compound, symmetry, functional, remark, "intrinsic charge-carrier density (n_i, 600 K) [per cm³]", "intrinsic charge-carrier density (n_i, 900 K) [per cm³]"
delafossite CuRhO2, R-3m, r2SCAN + SOC, "The undoped crystal's own electrons and holes change the coefficient by 10 μV/K or more up to 10¹⁹ per cm³ at 900 K, and the second set's often at heavier doping and lower temperature too. Those values, of which some even have their sign reversed, hang on the gap, and on giving electrons and holes the same relaxation time. r2SCAN usually makes a gap too narrow. HSE06 gives these bands a gap of 2.26 eV", 3.5e+16, 1.5e+18